{"compound": "CaTb2S4", "space_group": "#122", "method": "r²SCAN", "r2SCAN electron-phonon coupling constant λ at a doping of 0.05 holes per atom": 0.665, "r2SCAN logarithmically averaged phonon energy ħω_log at a doping of 0.05 holes per atom [meV]": 16.1, "superconducting critical temperature T_c at a hole doping of 0.05 per atom (anisotropic theory, r2SCAN) [K]": 5.8, "r2SCAN-calculated critical temperature for superconductivity at a hole doping level of 0.05 per atom [K]": 5.3}